Simulation summary

Formula	Symmetry	Theory	Result
zinc blende gallium arsenide	F-43m	r2SCAN-L	unit cell volume 184.6 Å³; number of formula units Z 4
Ba<sub>2</sub>MgF<sub>6</sub>	I4/mmm	DFT (r2SCAN)	cell volume (Z = 2) 266.5 Å³
Y4SnN5	I4/m	DFT-PBEsol	volume of the unit cell 285.9 Å³; number of atoms in the cell 20
palmierite-type strontium phosphate	-	PBE+D3	unit-cell volume (hexagonal axes) 500.8 Å³; number of atoms in the cell 39
SrCuScF6	P4mm	DFT (r2SCAN)	cell volume (72 atoms) 1071 Å³
Pd<sub>2</sub>NiSn	Fm-3m	DFT (LDA)	unit cell volume 232.0 Å³; number of formula units Z 4
Ti2H3	Pn-3m	DFT-PBE	unit cell volume (Z = 2) 83.90 Å³; volume per atom 8.390 Å³
ordered AuSI<sub>0.5</sub>Br<sub>0.5</sub>	P1	rVV10	unit cell volume 164.0 Å³; number of atoms in the cell 6
Ca<sub>2</sub>Co<sub>4</sub>Ge<sub>3</sub>P	P4mm	DFT-PBEsol	volume of the conventional unit cell (10 atoms) 150.9 Å³
CuZn2InSe4	I-4	DFT (r2SCAN)	unit cell volume (Z = 2) 378.1 Å³
Mg2Zn2N2IBr	Pbca	r2SCAN+rVV10	volume of the unit cell 1249 Å³; number of atoms in the cell 64; volume per atom 19.51 Å³
Lu14Si14O47	Cm	DFT (r2SCAN)	volume of the unit cell 1928 Å³; number of atoms in the cell 150